Mg2NCl (magnesium nitride chloride) (#166) was studied in r²SCAN, where its ⟨q_Bader⟩(Mg) equals 1.70 e, its ⟨q_Bader⟩(N) equals -2.45 e and its ⟨q_Bader⟩(Cl) equals -0.96 e.
Within r2SCAN+rVV10, 1T-zirconium disulphide is found to have a % change in a per 1% change in cell volume of 0.13 and a percent c-axis strain at 1% volumetric strain of 0.74.
Within HISS, SnF4 (stannic fluoride) (#15) (at 4 GPa) is found to have a calculated direct band gap of 6.831 eV.
Within r²SCAN, MgFe4P12 (Im-3) is found to have an interband part of Im ε(ω) at a photon energy of 3 eV of 18 and an interband part of Im ε(ω) at a photon energy of 5 eV of 18.
Substitutional lanthanum on the barium site (LaBa) in BaB2Se4 (#9) was studied in r2SCAN+rVV10 with HSE06 band edges (remark: further charges may be stable), where its unpaired electron count at charge +1 equals 0.00 and its unpaired electron count at charge 0 equals 1.
The (11-3) face of Sr2La2Cr3MoO12 (#12) was studied in r²SCAN, where its γ_surf equals 1.40 J/m^2.
Within r²SCAN, V2MoAl (P4/mmm) is found to have a mean V spin magnetic moment including the spin polarization it induces of 0.95 Bohr magnetons.
Within r2SCAN + SOC, Sn5TeS4 (C2/m) (remark: The undoped crystal's own electrons and holes change the coefficient by 10 μV/K or more up to 10¹⁹ per cm³ at 300 K, up to 10¹⁹ at 600 K and up to 10²⁰ at 900 K, and the second set's often at heavier doping and lower temperature too. Those values hang on the gap, and on giving electrons and holes the same relaxation time. r2SCAN can close a real gap. HSE06 gives these bands no gap) is found to have a relaxation-time-normalized electrical conductivity of the undoped crystal along its most conductive axis at 300 K of 1.7 ×10¹⁸ per Ω m s, a relaxation-time-normalized electrical conductivity of the undoped crystal along its most conductive axis at 600 K of 5.3 ×10¹⁸ per Ω m s, a relaxation-time-normalized electrical conductivity of the undoped crystal along its most conductive axis at 900 K of 10 ×10¹⁸ per Ω m s, a second-largest eigenvalue of the σ/τ tensor at zero doping and 600 K of 4.1 ×10¹⁸ per Ω m s and a second-largest eigenvalue of the σ/τ tensor at zero doping and 900 K of 9.0 ×10¹⁸ per Ω m s.
Within r²SCAN, LaTa2NbN6 (#8) is found to have a volumetric mass density of 8.51 g/cc, an energy relative to competing phases of 7 meV/atom and an energy of cohesion of 6.84 eV per atom.
Within r²SCAN, La3Ga3Al2SnO14 (#150) is found to have a square of the largest thickness-shear coupling factor k of 1.5 %, a thin-film piezo coefficient e31f (max.) of 0.60 C/m2 and an energy-harvesting figure of merit FOM_max of 2.0 GPa.
CaPdRuGe2 (#119) was studied in r²SCAN (remark: without LO-TO splitting), where its ω_max(Γ) equals 257 cm-1.
Within r²SCAN, the (110) face of Y4RhAl (#216) (top layer Al, then 4 Y) is found to have an electron work function of 3.37 eV.